Computed values

[r²SCAN] Y₇La₃ (space group C2/m): ρλ product along the least favorable axis = 55.0 ×10⁻¹⁶ Ω m²
[r2SCAN+rVV10] Ba₃Te₂ (space group R3̄m): reflectance at a wavelength of 450 nm = 22 %, reflectance at a wavelength of 550 nm = 15 %, reflectance at a wavelength of 633 nm = 13 %, reflectance at a wavelength of 650 nm = 12 %
[HSE] AlGa₃P₃Sb (space group R3m), (112̄0) surface plane, 6.0 Å film: average distance from each atom to its closest neighbor = 2.381 Å, vertical distance between the film's topmost and bottommost nuclei = 4.969 Å, minimum interatomic distance = 2.317 Å
[HSE06+SOC] AlGa₃P₄ (space group I4̄2m), holes: S (600 K, doping 1e+18 cm⁻³) = 635 μV/K, S (600 K, doping 1e+19 cm⁻³) = 438 μV/K, S (600 K, doping 1e+20 cm⁻³) = 247 μV/K, S (600 K, doping 1e+21 cm⁻³) = 88 μV/K
[r²SCAN] Nb6MoPt (space group I4/mmm): Vzz at the Mo nucleus = -15.8 ×10²¹ V/m², asymmetry parameter of the electric field gradient at Mo = 0.00, Mo quadrupolar coupling magnitude = 8.42 MHz, highest ν_NQR(Mo) = 2.52 MHz
[HSE] Pd₂CaO₄ (space group I4₁/a): computed single-spin-channel band gap = 3.09 eV
[r²SCAN] MoZr₅N₆ (space group C2/m): bulk modulus K = 270 GPa
[r2SCAN+U] MoGaO₄ (space group I4₁md): magnetic moment per atom = 0.00 μB/atom
[r²SCAN] AlGaCu₂Se₄ (space group I4̄2m): mean optical dielectric constant = 8.22 [experiment: CuAl0.5Ga0.5Se2 (alloy, I-42d): electronic permittivity 6.48 (single crystal, in the basal plane, from reflectivity at 3000-4000 cm-1, infrared reflectivity)]
[r2SCAN+rVV10 with HSE06 band edges] Bi₃LaTe₆ (space group P2₁/m), bismuth antisite on the tellurium site (Bi_Te), site 2e at 0.12 0.25 0.48, in the growth that favours it most: defect formation energy ΔHD,q (q = 0, EF = EV) = 0.96 eV, defect formation energy ΔHD,q (q = -1, EF = EV) = 0.97 eV
[HSE] CaAcPuO6 (space group P-31c): computed E_gap = 3.20 eV
[r2SCAN with hybrid band edges] a-Tm₂O₃/4H-SiC stack (remark: a learned potential made the glass; this method failed a lab check: barrier for electrons; 4f levels left out): electron injection barrier = -0.057 eV
[PBE+U] Ba2FeIrO6 (space group P-3m1): lattice constant a = 5.793 Å, cell parameter along the c axis = 14.24 Å
[r2SCAN+SOC] Bi₄Se₃S₃ (space group Pmc2₁) (remark: The undoped crystal's own electrons and holes change the coefficient by 10 μV/K or more up to 10¹⁹ per cm³ at 900 K, and the second set's often at heavier doping and lower temperature too. Those values hang on the gap, and on giving electrons and holes the same relaxation time. r2SCAN usually makes a gap too narrow. HSE06 gives these bands a gap of 1.11 eV): undoped thermopower at 600 K with ∇T along a = -254 μV/K, undoped thermopower at 900 K with ∇T along a = -242 μV/K, intrinsic Sbb(600 K) = -114 μV/K, intrinsic Sbb(900 K) = -124 μV/K, intrinsic c-axis thermopower at 600 K = -473 μV/K, intrinsic c-axis thermopower at 900 K = -333 μV/K
[r²SCAN] CaZn2As2 (space group P-3m1): theoretical density = 5.12 g cm⁻³, energy above the convex hull of competing phases = -95 meV per atom, atomization energy per atom = 2.95 eV atom⁻¹ [experiment: density 5.06 g/cm³ (CaAl2Si2 type, X-ray density, X-ray diffraction)]
[HSE] Ce₂LiCs₃Se₆ (space group C2/m): computed E_gap = 2.00 eV